Simulation summary

crystal & symmetry & case & functional & remark & result \\
\hline
RhNi3Pd2 & P4/mmm & on the lattice of RhPt3Pd2 & r2SCAN meta-GGA & - & mean distance to the closest neighbouring atom 2.727 Å; average distance from the Ni site to its 12 nearest neighbors 2.764 Å \\
Zr4N & Cmce & - & r2SCAN meta-GGA & - & mean onsite force constant of the zirconium atoms 162 N/m; mean onsite force constant of the nitrogen atoms 195 N/m \\
CuInSeS & Cc & at 300 K & r2SCAN meta-GGA & - & κ$_L$ along a 6.6 W/(m K); κ$_{ph}$ ∥ b 6.0 W/(m K); lattice part of the thermal conductivity along c 7.2 W/(m K) \\
Sc5GeTe4 & I4/m & (001) surface & r2SCAN meta-GGA & - & surface energy σ 0.44 J/m2 \\
RbKCoBr$_4$ & P2$_1$/m & - & HSE06 hybrid DFT & - & max abs(m) in Co atomic spheres 2.60 μB \\
SrTm$_2$O$_4$ & Pnma & - & r2SCAN meta-GGA & 4f levels left out & theoretical E$_g$ 4.38 eV \\
Zr15VO32 & P1 & - & r²SCAN+U & - & V local moment 0.77 μB \\
Ti$_4$GeSi$_3$ & P2$_1$/m & at 600 K & r2SCAN meta-GGA & - & 50% quantile of the κ$_L$-weighted phonon frequency distribution 93 cm⁻¹; 90% quantile of the κ$_L$-weighted phonon frequency distribution 202 cm⁻¹ \\
Dy$_2$Ni$_{12}$As$_7$ & P$\bar{6}$ & - & r2SCAN meta-GGA & - & As 4p orbital occupancy per atom 3.8; normalized first moment of the occupied As 4p projected density of states about E$_F$ -5.04 eV \\
BaPt$_2$Si & P6$_3$/mmc & - & HSE06 hybrid DFT & - & theoretical E$_g$ 0.00 eV \\
RhIn$_3$ & P4$_2$/mnm & - & HSE06 + spin-orbit coupling & - & intrinsic conductivity per unit relaxation time (σ/τ) at T = 300 K 160 ×10¹⁸ per Ω m s; intrinsic conductivity per unit relaxation time (σ/τ) at T = 600 K 150 ×10¹⁸ per Ω m s; intrinsic conductivity per unit relaxation time (σ/τ) at T = 900 K 150 ×10¹⁸ per Ω m s \\
Ga$_2$Te$_5$ & I4/m & Ga 2p core electrons, reference: gallium, in space group 64 & r2SCAN meta-GGA & - & binding energy with respect to the top of the valence band 1116.63 eV; core-level shift 0.23 eV; initial-state contribution to the core-level shift -0.28 eV; final-state contribution to the CLS 0.51 eV \\
SrCr(PO4)2 & C2/m & - & r²SCAN+U & - & Cr NQCC (absolute value) 24.9 MHz; highest Cr NQR frequency 13.4 MHz; V$_{zz}$ at the P nucleus -2.76 ×10²¹ V/m²; EFG asymmetry (P) 0.62 \\
Hf6RhIn2 & P-62m & - & r2SCAN meta-GGA & - & Hf 5d projected DOS at the Fermi level (states/eV per Hf atom) 1.13; Rh 4d projected DOS at the Fermi level (states/eV per Rh atom) 0.34; In 5s projected DOS at the Fermi level (states/eV per In atom) 0.020; In 5p projected DOS at the Fermi level (states/eV per In atom) 0.22 \\
Ni$_3$GeSe$_2$S$_2$ & C2 & - & r2SCAN meta-GGA & - & vibrational Helmholtz energy A$_{vib}$ at 50 K 35 meV per atom; vibrational Helmholtz energy A$_{vib}$ at 100 K 31 meV per atom; vibrational Helmholtz energy A$_{vib}$ at 200 K 13 meV per atom; vibrational Helmholtz energy A$_{vib}$ at 298 K -16 meV per atom; vibrational Helmholtz energy A$_{vib}$ at 600 K -145 meV per atom; vibrational Helmholtz energy A$_{vib}$ at 1000 K -375 meV per atom \\
LiCaNiF6 & P-31c & - & r²SCAN+U & - & antiferromagnetic ordering temperature 2.2 K; mean-field ordering temperature 2.7 K; Weiss temperature 0.46 K; width of the magnon spectrum 0.60 meV; maximum magnon velocity 0.16 km s⁻¹ \\